Calculated properties

With r²SCAN, we obtain for tetragonal ordered Zr2Ge0.5Si0.5 (I422, no. 97) (-1.5% (100) biaxial strain) an atomic volume of 19 Å³/atom.